Simulation summary

| compound | symmetry | functional | result |
|---|---|---|---|
| C6H16AuBF4N4 | C2/c | r2SCAN+rVV10 | avg. Bader vol. (N) 12.8 Å³; avg. Bader vol. (H) 5.4 Å³; avg. Bader vol. (Au) 26.8 Å³; avg. Bader vol. (B) 1.0 Å³; avg. Bader vol. (C) 8.3 Å³; avg. Bader vol. (F) 15.7 Å³ |
| Pd6AuSn2 | C2/m | r2SCAN | avg. Bader vol. (Pd) 16.2 Å³; avg. Bader vol. (Au) 17.8 Å³; avg. Bader vol. (Sn) 15.9 Å³ |
| Sc2Fe5ZnB2 | P4/mbm | r2SCAN | avg. Bader vol. (Sc) 9.8 Å³; avg. Bader vol. (Fe) 13.0 Å³; avg. Bader vol. (Zn) 14.6 Å³; avg. Bader vol. (B) 10.0 Å³ |
| Ba2Au2In | C2/c | r2SCAN | avg. Bader vol. (Ba) 28.8 Å³; avg. Bader vol. (Au) 31.5 Å³; avg. Bader vol. (In) 32.7 Å³ |